DFT results

Within r2SCAN+U, Cu$_{2}$Mn$_{3}$O$_{8}$ in C2, monoclinic is found to have a Mn–O nearest-neighbor distance of 1.84 Å and a Cu–O nearest-neighbor distance of 1.93 Å.